alpha-zirconium oxide phosphate, at 600 K by r²SCAN -> frequency at 50% cumulative lattice thermal conductivity for 100 nm grains 77 cm^-1, frequency at 90% cumulative lattice thermal conductivity for 100 nm grains 293 cm^-1
AlGeS in R-3m, at 300 K by r²SCAN+rVV10 -> frequency at 50% cumulative lattice thermal conductivity for 100 nm grains 108 cm^-1, frequency at 90% cumulative lattice thermal conductivity for 100 nm grains 202 cm^-1
Sr5O13P3 in P6_3/m, #176, at 300 K by r²SCAN -> frequency at 50% cumulative lattice thermal conductivity for 100 nm grains 44 cm^-1, frequency at 90% cumulative lattice thermal conductivity for 100 nm grains 191 cm^-1
MgRb2Te2 in Ibam, #72, at 300 K by r²SCAN+rVV10 -> frequency at 50% cumulative lattice thermal conductivity for 100 nm grains 30 cm^-1, frequency at 90% cumulative lattice thermal conductivity for 100 nm grains 92 cm^-1
FePO4 in Cmcm, at 300 K by r²SCAN+U -> frequency at 50% cumulative lattice thermal conductivity for 100 nm grains 119 cm^-1, frequency at 90% cumulative lattice thermal conductivity for 100 nm grains 271 cm^-1
NdMn2O5 in Pbam, at 600 K by r²SCAN+U -> frequency at 50% cumulative lattice thermal conductivity for 100 nm grains 80 cm^-1, frequency at 90% cumulative lattice thermal conductivity for 100 nm grains 265 cm^-1
V4MgO10 in P-1, #2, at 300 K by r²SCAN+U -> frequency at 50% cumulative lattice thermal conductivity for 100 nm grains 93 cm^-1, frequency at 90% cumulative lattice thermal conductivity for 100 nm grains 240 cm^-1
Ca3Mg2FeC6O18 in P-1, #2, at 600 K by r²SCAN+U -> frequency at 50% cumulative lattice thermal conductivity for 100 nm grains 81 cm^-1, frequency at 90% cumulative lattice thermal conductivity for 100 nm grains 211 cm^-1
AgFeCr4Se8 in F-43m, at 600 K by r²SCAN -> frequency at 50% cumulative lattice thermal conductivity for 100 nm grains 44 cm^-1, frequency at 90% cumulative lattice thermal conductivity for 100 nm grains 122 cm^-1
tin(IV) fluoride in I4_1/a, #88, at 300 K by r²SCAN -> frequency at 50% cumulative lattice thermal conductivity for 100 nm grains 61 cm^-1, frequency at 90% cumulative lattice thermal conductivity for 100 nm grains 206 cm^-1
La2CaSe4 in P2/m, #10, at 600 K by r²SCAN+rVV10 -> frequency at 50% cumulative lattice thermal conductivity for 100 nm grains 52 cm^-1, frequency at 90% cumulative lattice thermal conductivity for 100 nm grains 119 cm^-1
ZnRu2O6 in P321, at 300 K by r²SCAN -> frequency at 50% cumulative lattice thermal conductivity for 100 nm grains 93 cm^-1, frequency at 90% cumulative lattice thermal conductivity for 100 nm grains 237 cm^-1
V4SnO12 in C2, #5, at 300 K by r²SCAN -> frequency at 90% cumulative lattice thermal conductivity for 100 nm grains 729 cm^-1
CsAsOF4 in P2_1/c, #14, at 300 K by r²SCAN -> frequency at 50% cumulative lattice thermal conductivity for 100 nm grains 31 cm^-1, frequency at 90% cumulative lattice thermal conductivity for 100 nm grains 371 cm^-1
Ge3O4 in Pbam, at 600 K by r²SCAN -> frequency at 50% cumulative lattice thermal conductivity for 100 nm grains 89 cm^-1, frequency at 90% cumulative lattice thermal conductivity for 100 nm grains 260 cm^-1
palladium trifluoride in P321, #150, at 300 K by r²SCAN -> frequency at 50% cumulative lattice thermal conductivity for 100 nm grains 48 cm^-1, frequency at 90% cumulative lattice thermal conductivity for 100 nm grains 144 cm^-1
cesium magnesium bromide in P6_3/mmc, #194, at 300 K by r²SCAN+rVV10 -> frequency at 50% cumulative lattice thermal conductivity for 100 nm grains 63 cm^-1, frequency at 90% cumulative lattice thermal conductivity for 100 nm grains 228 cm^-1
Cr3FeZn2O8 in R-3m, #166, at 600 K by r²SCAN+U -> frequency at 50% cumulative lattice thermal conductivity for 100 nm grains 102 cm^-1, frequency at 90% cumulative lattice thermal conductivity for 100 nm grains 257 cm^-1
Ag3Pr2CsTe5 in Cmcm, #63, at 300 K by r²SCAN+rVV10 -> frequency at 50% cumulative lattice thermal conductivity for 100 nm grains 25 cm^-1, frequency at 90% cumulative lattice thermal conductivity for 100 nm grains 65 cm^-1
PdGeO4 in C2/m, #12, at 300 K by r²SCAN+rVV10 -> frequency at 50% cumulative lattice thermal conductivity for 100 nm grains 132 cm^-1, frequency at 90% cumulative lattice thermal conductivity for 100 nm grains 280 cm^-1
HfLiRbS3 in Cmcm, #63, at 600 K by r²SCAN -> frequency at 50% cumulative lattice thermal conductivity for 100 nm grains 54 cm^-1, frequency at 90% cumulative lattice thermal conductivity for 100 nm grains 189 cm^-1
orthorhombic GaLuO3, at 600 K by r²SCAN -> frequency at 50% cumulative lattice thermal conductivity for 100 nm grains 75 cm^-1, frequency at 90% cumulative lattice thermal conductivity for 100 nm grains 372 cm^-1
In2CoGeO6 in R3, #146, at 600 K by r²SCAN+U -> frequency at 50% cumulative lattice thermal conductivity for 100 nm grains 76 cm^-1, frequency at 90% cumulative lattice thermal conductivity for 100 nm grains 199 cm^-1
lanthanum fluoride selenide in Pnma, #62, at 300 K by r²SCAN+rVV10 -> frequency at 50% cumulative lattice thermal conductivity for 100 nm grains 49 cm^-1, frequency at 90% cumulative lattice thermal conductivity for 100 nm grains 146 cm^-1
ordered Ba0.75Ca0.25F2 in I4/mmm, #139, at 300 K by r²SCAN -> frequency at 50% cumulative lattice thermal conductivity for 100 nm grains 55 cm^-1, frequency at 90% cumulative lattice thermal conductivity for 100 nm grains 133 cm^-1
NiKAsO4 in R-3, #148, at 300 K by r²SCAN+U -> frequency at 50% cumulative lattice thermal conductivity for 100 nm grains 63 cm^-1, frequency at 90% cumulative lattice thermal conductivity for 100 nm grains 168 cm^-1
vanadyl arsenate in P2_1/c, #14, at 300 K by r²SCAN+rVV10 -> frequency at 50% cumulative lattice thermal conductivity for 100 nm grains 86 cm^-1, frequency at 90% cumulative lattice thermal conductivity for 100 nm grains 301 cm^-1
Bi2SrBa2 in Cmc2_1, #36, at 600 K by r²SCAN+rVV10 -> frequency at 50% cumulative lattice thermal conductivity for 100 nm grains 21 cm^-1, frequency at 90% cumulative lattice thermal conductivity for 100 nm grains 59 cm^-1
PtPd2MgO6 in Cmmm, #65, at 600 K by r²SCAN -> frequency at 50% cumulative lattice thermal conductivity for 100 nm grains 102 cm^-1, frequency at 90% cumulative lattice thermal conductivity for 100 nm grains 381 cm^-1
TiFe2Ba3O9 in P6_3mc, #186, at 300 K by r²SCAN+U -> frequency at 50% cumulative lattice thermal conductivity for 100 nm grains 67 cm^-1, frequency at 90% cumulative lattice thermal conductivity for 100 nm grains 258 cm^-1
ZnBeGe2As4 in I-42m, #121, at 600 K by r²SCAN -> frequency at 50% cumulative lattice thermal conductivity for 100 nm grains 73 cm^-1, frequency at 90% cumulative lattice thermal conductivity for 100 nm grains 148 cm^-1
strontium thioaluminate in Cccm, #66, at 600 K by r²SCAN -> frequency at 50% cumulative lattice thermal conductivity for 100 nm grains 109 cm^-1, frequency at 90% cumulative lattice thermal conductivity for 100 nm grains 282 cm^-1